Formula	Symmetry	Functional	Volume of the unit cell [Å³]	Number of formula units Z
Y7Th2C3N3F6	P3m1	r2SCAN	319.6	1